Computed values

When Ba2MgGa4Sn3 [P-4m2] is calculated with r²SCAN, the E_f is -0.43 eV/atom. When Ca3Pt4Ga7 [C2/m] is calculated with r²SCAN, the volume is 18.5 Å^3/atom. When a Si–F defect pair (Si_Hf–F_i) in monoclinic HfO2 is calculated with PBE0 (remark: some electrons of Si_Hf–F_i(-3) may be the host's own; Si_Hf–F_i can rearrange into a lower defect), the ε(−1/−3) − E_v is 5.62 eV. Experiment gives Ti2S3 (phase not stated) a density of 3.71 g/cm³. When Ti2S3 [P6_3/mmc] is calculated with r²SCAN, the ρ_calc is 3.45 g cm⁻³, the decomposition energy (negative if stable) is 95 meV/atom, the E_coh per atom is 5.19 eV/atom and the total density of states (TDOS) at E_F is 0.40 per eV per atom. When Fe2PdPt8 [C2/m] is calculated with r²SCAN, the DOS(E_F) is 0.75 per eV per atom. When Ba5Mg2 [Ibam] is calculated with r²SCAN, the V_zz at the Mg nucleus is 0.58 ×10²¹ V/m², the η_Q(Mg) is 0.78, the magnitude of C_Q(Mg) is 2.81 MHz and the frequency of the uppermost Mg NQR line is 0.771 MHz. When AgSb3Te4 [I4/mmm] is calculated with r²SCAN+rVV10, the density of states at the Fermi energy including spin-orbit interaction is 0.50 per eV per atom. We ran HSE on Cs6BaBr8 [R-3] and found that its calculated smallest direct band-gap energy E_g,dir is 5.40 eV, its bandgap calculated with spin–orbit coupling (SOC) is 5.19 eV and its calculated E_g^dir (with SOC) is 5.22 eV. Experiment gives MgSiP2 (I-42d) a band gap of 2.03 eV (chalcopyrite). We ran GW (G0W0@r²SCAN) on chalcopyrite MgSiP2 [I-42d] and found that its calculated smallest direct band-gap energy E_g,dir is 2.34 eV, its Z_VBM is 0.76 and its spectral weight of the quasiparticle peak at the CBM is 0.80. When NiCoRhO4 [P4_122] is calculated with r²SCAN+U, the net magnetization is 0.29 μ_B/atom. We ran r²SCAN on the 121Sb Mössbauer spectrum of RaSrAmSbO6 [P-1] and found that its site-averaged isomer shift δ_IS (rel. to InSb) is 7.70 mm/s. We ran HSE on CuScSb2S5 [Cmc21] and found that its calculated smallest direct band-gap energy E_g,dir is 1.59 eV, its bandgap calculated with spin–orbit coupling (SOC) is 1.54 eV and its calculated E_g^dir (with SOC) is 1.56 eV.